Calculated properties

Crystal	Space group	Functional	Valence-band separation Ev1 − Ev2 [eV]
Be2PH	Pm	DFT-r2SCAN	0.03
Bi3Se4Br	C2/m	r2SCAN+rVV10	0.02
Ta2NbO7F	Cmmm	DFT-r2SCAN	0.20
Na3AlSb2	Ibam	r2SCAN+rVV10	0.00
orthorhombic Cs2CuNbS4	Fddd, #70	r2SCAN+rVV10	0.10
Zn3AsP	P21/m	DFT-r2SCAN	0.30
monoclinic Rb2K3AgBr6	C2/m, #12	r2SCAN+rVV10	0.22
monoclinic Sr4RhBr5	C2/m, #12	r2SCAN+rVV10	0.28
monoclinic Ba2GeO2S2	P21/m, #11	DFT-r2SCAN	0.23
Hg2AsCl2	C2/m	r2SCAN+rVV10	0.20
tetragonal K3PdCl5	P4/mbm, #127	r2SCAN+rVV10	0.00
cubic perovskite CsCdF3	-	DFT-r2SCAN	0.00